Simulation summary

formula & space group & theory & result \\
\hline
Hf3ZrN & Pm-3m & MACE-MPA-0 (machine-learned potential) & cell volume V 91.09 Å³; number of atoms in the cell 5 \\
tetragonal europium platinum copper silicide (Eu2Pt3CuSi4) & P-4m2, tetragonal & r2SCAN meta-GGA & unit cell volume 175.5 Å³; number of atoms in the cell 10 \\
tetragonal titanium cadmium nitride (Ti2CdN2) & P4mm, tetragonal & DFT (PBE) & cell volume 83.06 Å³; number of atoms in the cell 5 \\
BaSnS3 & Pnma & r²SCAN+rVV10 & volume of the unit cell 488.6 Å³; number of formula units Z 4 \\
tetragonal Cu (copper) & I4/mmm, tetragonal & DFT (PBEsol) & conventional cell volume (2 atoms) 22.90 Å³ \\
rhombohedral Zn3TeO6 (zinc orthotellurate) & R3, rhombohedral & r²SCAN+rVV10 & volume of the unit cell (hexagonal axes) 318.9 Å³; number of atoms in the cell 30 \\
trigonal cobalt zinc germanide (Co2Zn2Ge) & P-3m1, trigonal & DFT (PBEsol) & cell volume V (5 atoms) 65.71 Å³; volume per atom 13.14 Å³ \\
anti-post-perovskite V3PN & - & r2SCAN meta-GGA & unit cell volume 219.4 Å³; number of formula units Z 4 \\
orthorhombic thallium calcium oxide (Tl2CaO4) & Cmcm, orthorhombic & r2SCAN meta-GGA & cell volume V (28 atoms) 388.1 Å³ \\
orthorhombic Cd2SiO4 (cadmium orthosilicate) & Pnma, orthorhombic & HSE06 hybrid DFT & volume of the unit cell 367.6 Å³; number of atoms in the cell 28 \\
Sn2SbAs5 & Fmm2 & HSE06 hybrid DFT & conventional cell volume (32 atoms) 767.0 Å³ \\
hexagonal vanadium telluride (V3Te4) & P6_3/m, hexagonal & vdW-DF3-opt2 & cell volume (14 atoms) 321.2 Å³; volume per atom 22.95 Å³ \\
hexagonal NaTiW3Si8N16 & P-6m2, hexagonal & r²SCAN+rVV10 & cell volume 322.8 Å³; number of atoms in the cell 29 \\
rhombohedral rubidium potassium silver antimonide (RbK2Ag3Sb2) & R-3m, rhombohedral & r2SCAN meta-GGA & unit cell volume (hexagonal axes, Z = 3) 762.9 Å³ \\
monoclinic In6Te2Se3S & Cm, monoclinic & PET-OMAD-S+D3(BJ) (machine-learned potential) & unit cell volume 694.0 Å³; number of formula units Z 2 \\
TiC & P63mc & DFT (PBEsol) & volume of the unit cell (Z = 4) 92.18 Å³ \\